First-principles data

r2SCAN predicts that CuFeSe4 in P21/c has a plasma frequency of 2.30 eV, a Fermi-surface rms average of v$_{F}$ of 2.85 ×10⁵ m/s, a resistivity–mean free path product (ρλ) of 29.1 ×10⁻¹⁶ Ω m², a smallest intraband plasma frequency of 2.09 eV, a highest plasma frequency ω$_{p}$ in any direction of 2.43 eV and a ρλ product along the best axis of 26.1 ×10⁻¹⁶ Ω m².

r2SCAN predicts that orthorhombic cobalt diselenide in Pnnm, #58 has a Co-projected mean phonon frequency of 198 cm⁻¹ and a Se-projected mean phonon frequency of 166 cm⁻¹.

r²SCAN with spin–orbit coupling gives hole transport in hexagonal AgBiSeS in P6$_{3}$mc, #186 (remark: The undoped crystal's own electrons and holes change the coefficient by 10 μV/K or more up to 10¹⁹ per cm³ at 600 K and up to 10²⁰ at 900 K, and the second set's often at heavier doping and lower temperature too. Those values, of which some even have their sign reversed, hang on the gap, and on giving electrons and holes the same relaxation time. r2SCAN usually makes a gap too narrow. HSE06 gives these bands a gap of 0.85 eV) a maximum PF/τ at 300 K of 35 ×10¹⁰ W/(m K² s), a maximum PF/τ at 600 K of 70 ×10¹⁰ W/(m K² s) and a maximum PF/τ at 900 K of 88 ×10¹⁰ W/(m K² s).

r2SCAN gives monoclinic Ca$_{2}$LaPtO$_{6}$ in P2$_{1}$/c, #14 an E$_{form}$ of -2.39 eV atom⁻¹.

PBE gives titanite-type CaSi2O5 in C2/c a calculated band-gap energy of 4.79 eV.

r2SCAN predicts that a (001)-oriented orthorhombic Sc$_{3}$AsSe$_{2}$ surface in Immm, #71 (terminated by Se over Sc) has a surface energy σ of 0.86 J/m².

r²SCAN+rVV10 with HSE06 band edges predicts that Pc Ag2ZnSiS4(010) on I4/mmm Cs2HgO2(101) has a barrier height for holes going from the film to the substrate of -2.32 eV and a barrier height for electrons going from the substrate to the film of -2.75 eV.

r²SCAN with spin–orbit coupling predicts that conduction electrons in rhombohedral ZrNb$_{3}$O$_{6}$ in R$\bar{3}$, #148 (remark: The undoped crystal's own electrons and holes change the coefficient by 10 μV/K or more up to 10¹⁸ per cm³ at 900 K, and the second set's often at heavier doping and lower temperature too. Those values hang on the gap, and on giving electrons and holes the same relaxation time. r2SCAN usually makes a gap too narrow. HSE06 gives these bands a gap of 1.93 eV) has a maximum PF/τ at 300 K of 12 ×10¹⁰ W/(m K² s), a maximum PF/τ at 600 K of 12 ×10¹⁰ W/(m K² s) and a maximum PF/τ at 900 K of 9.7 ×10¹⁰ W/(m K² s).